Calculated properties

DFT (PBEsol) gives monoclinic Ca4Sn2SeS7 [Pm] a mean atomic volume of 22.6 A^3/atom. dielectric-dependent PBE0 gives GaN covered by a-Pr0.6Al0.4O1.5 (remark: a learned potential made the glass; 4f levels left out) a calculated E_g (insulator) of 5.752 eV.